Simulation summary

Task: estimate the r2SCAN meta-GGA result for Zr2VMo3 (R-3m).
Answer: electrons per atom (filled shells, Zr 4d) 2.9, band centre from the Fermi level (filled shells, Zr 4d) -1.49 eV, electrons per atom (filled shells, V 3d) 3.8, band centre from the Fermi level (filled shells, V 3d) -1.35 eV, electrons per atom (filled shells, Mo 4d) 5.3 and band centre from the Fermi level (filled shells, Mo 4d) -2.06 eV

Q: What does r2SCAN meta-GGA give for GaCmO3 (Pnma)?
A: The electrons per atom (filled shells, Ga 4s) is 0.5, the band centre from the valence band top (filled shells, Ga 4s) is -6.39 eV, the electrons per atom (filled shells, Ga 4p) is 0.7, the band centre from the valence band top (filled shells, Ga 4p) is -4.14 eV, the electrons per atom (filled shells, Cm 6d) is 1.1 and the band centre from the valence band top (filled shells, Cm 6d) is -3.10 eV.